First-principles data

| compound | symmetry | functional | result |
|---|---|---|---|
| cubic TcPdAs6 | #201 | r2SCAN | r2SCAN full-QHA average linear CTE at 300 K 8.2 ppm/°C; percentage of the positive CTE contribution offset by negative-Grüneisen modes at 300 K (r2SCAN) 3 % |
| hexagonal AlNbO3 | #187 | r2SCAN | r2SCAN full-QHA average linear CTE at 300 K 5.0 ppm/°C; phonon thermal conductivity divided by linear expansion coefficient at 300 K from r2SCAN 9.23 MW/m |
| cubic SiOS | #217 | r2SCAN | r2SCAN full-QHA average linear CTE at 300 K 6.4 ppm/°C; percentage of the positive CTE contribution offset by negative-Grüneisen modes at 300 K (r2SCAN) 16 % |